Computed values

Q: What does DFT-r2SCAN give for orthorhombic La₂IrSi₃ in Fmmm, No. 69?
A: The ΔE_hull is 8 meV per atom, the E_coh per atom is 5.82 eV/atom, the DOS(EF) is 0.30 per eV per atom, the Sommerfeld parameter γ from the bare DOS at EF is 4.32 mJ/(mol K²), the density is 7.03 g/cm^3 and the formation enthalpy with spin-orbit coupling is -0.982 eV/atom.

Task: estimate the PET-OMAD-S (machine-learned potential) result for Mg2AgGaTe4 in I-42m.
Answer: wavenumber of the lowest-lying optical phonon at the Brillouin zone centre (negative if imaginary) 41.01 cm-1, coefficient of linear expansion at 300 K averaged over the three principal axes 6.690 10⁻⁶/K, Grüneisen constant γ at 300 K 0.625, constant-pressure heat capacity (Cp) at 300 K 191.12 J/(mol K) and entropy at 298.15 K 333.44 J/(mol K)